First-principles data

| Compound | Symmetry | Theory | Result |
|---|---|---|---|
| L12 Ni3Pt | Pm-3m | EAM (force field) | cell volume (4 atoms) 45.80 Å³ |
| CaPdO3 | P6_3mc | DFT-PBEsol | unit-cell volume 132.8 Å³; number of formula units Z 2; volume per atom 13.28 Å³ |
| LaAuAlGa2 | Imm2 | MACE-MPA-0 (machine-learned potential) | unit cell volume (Z = 2) 209.9 Å³; volume per atom 20.99 Å³ |
| Y2GaS | I41/amd | r2SCAN+rVV10 | volume of the conventional unit cell (Z = 4) 370.4 Å³; volume per atom 23.15 Å³ |
| NiNb4Se8 | P6_3/mmc | DFT-r2SCAN | cell volume 530.4 Å³; number of formula units Z 2; volume per atom 20.40 Å³ |
| MgAgAs-type ErNiSb | - | MACE-MPA-0 (machine-learned potential) | cell volume V 253.4 Å³; number of formula units Z 4; volume per atom 21.12 Å³ |
| HfSc2Ru2Ga | I4/mmm | DFT-r2SCAN | unit-cell volume 412.3 Å³; number of formula units Z 4; volume per atom 17.18 Å³ |
| LiScTe2 | P-3m1 | r2SCAN+rVV10 | unit-cell volume (4 atoms) 102.2 Å³; volume per atom 25.54 Å³ |
| ZrCrN2 | P4/mmm | DFT-PBEsol | volume of the unit cell (4 atoms) 42.12 Å³; volume per atom 10.53 Å³ |
| TiS | P6_3/mmc | DFT-r2SCAN | unit-cell volume (4 atoms) 59.31 Å³ |
| Au2ClBr | I4_1md | SevenNet-0+D3(BJ) (machine-learned potential) | cell volume 427.4 Å³; number of formula units Z 4 |
| Ir6Zn3Zr2Al | Immm | DFT-r2SCAN | unit cell volume (24 atoms) 357.4 Å³ |
| InSn4Te5 | R-3m | DFT-r2SCAN | conventional cell volume (hexagonal axes, 30 atoms) 954.0 Å³; volume per atom 31.80 Å³ |
| Cs3Ag2H4Br4F5 | P-42m | r2SCAN+rVV10 | unit cell volume (36 atoms) 817.9 Å³ |
| CsIrS2 | R3m | DFT-HSE06 | unit cell volume (hexagonal axes) 267.5 Å³; number of atoms in the cell 12 |
| TiSbI3Cl4 | R-3 | r2SCAN+D4 | unit cell volume (hexagonal axes, Z = 6) 2000 Å³; volume per atom 37.04 Å³ |